Calculated properties

1. Cu2MgSiTe4 (I-42m), pair: Cu Mg: a learned potential, in random cells that it relaxed and DFT didn't ordering energy by a learned potential 23 meV per atom